DFT results

Crystal, Symmetry, Method, p-type pinning energy relative to the VBM [eV]
rhombohedral InO₃H₃, No. 148, "the study of doping limits (r2SCAN, against HSE06's band edges)", 1.81